Simulation summary

* CaBrO2(ClO2) (space group C2): r²SCAN unit-cell volume 238.4 Å³, number of formula units Z 2
* Hg2BeSeTe2 (space group I-4m2): SevenNet-l3i5 (machine-learned potential) unit-cell volume (12 atoms) 355.4 Å³
* CsEuS₂ (space group P6₃/mmc): PBEsol unit-cell volume 234.4 Å³, number of formula units Z 2, volume per atom 29.30 Å³
* orthorhombic MnNiGe (space group Pnma): r²SCAN unit-cell volume (Z = 4) 158.0 Å³, volume per atom 13.17 Å³
* RbAgC₂ (space group P4/mmm): LDA unit-cell volume (4 atoms) 97.88 Å³
* Hf2ZrTiO8 (space group I-42m): PBE unit-cell volume 267.6 Å³, number of formula units Z 2
* CrMnTe₂ (space group R3m): PET-OMat-S (machine-learned potential) unit-cell volume (hexagonal axes, 12 atoms) 365.5 Å³, volume per atom 30.46 Å³
* monoclinic WP₂: PBE unit-cell volume (Z = 4) 178.2 Å³, volume per atom 14.85 Å³
* In₂CrF₆ (space group C2/m): r2SCAN+U+rVV10 unit-cell volume (18 atoms) 257.9 Å³
* Mg₂La₂ZnCdIn₂ (space group P-4m2): r²SCAN unit-cell volume (8 atoms) 202.5 Å³
* chalcopyrite CuGaSe₂: PBE unit-cell volume (16 atoms) 360.9 Å³, volume per atom 22.56 Å³
* MoV₂S₆ (space group R-3): SCAN+rVV10 unit-cell volume (hexagonal axes, 27 atoms) 468.6 Å³